We ran r2SCAN with HSE06 band edges on a strontium-for-cesium substitution (Sr_Cs) in Cs4Mg3H10 (Cmce) (at (0, 0.05, 0.36), Wyckoff 8f, μi from equilibrium with the crystal's decomposition phases) (remark: further charges may be stable) and found that its formation energy with Fermi level at valence band top (charge +1) is -2.22 eV and its formation energy with Fermi level at valence band top (charge -1) is 5.94 eV.

When F on O's site in InAlO3 (P63/mmc) (site 4f at 1/3 2/3 0.09, in the growth that favours it most) is calculated with r2SCAN with HSE06 band edges, the formation energy with Fermi level at valence band top (charge +1) is -2.43 eV and the formation energy with Fermi level at valence band top (charge 0) is 1.58 eV.

We ran r2SCAN+rVV10 with HSE06 band edges on In on Cd's site in Cu2CdSiTe2Se2 (Fmm2) (in the growth that favours it most) and found that its formation energy with Fermi level at valence band top (charge +1) is -0.01 eV, its formation energy with Fermi level at valence band top (charge 0) is 1.02 eV and its formation energy with Fermi level at valence band top (charge -1) is 2.14 eV.

When Si on Ga's site in Mg2GaPN4 (Pmn21) (in the growth that favours it most) is calculated with r2SCAN with HSE06 band edges, the formation energy with Fermi level at valence band top (charge +1) is -1.33 eV and the formation energy with Fermi level at valence band top (charge -1) is 5.37 eV.